First-principles data

Calculations on AlTaO4 (P1) (on the lattice of GaTaO4) with revPBE0 yield a calculated direct gap E_g,dir of 5.417 eV.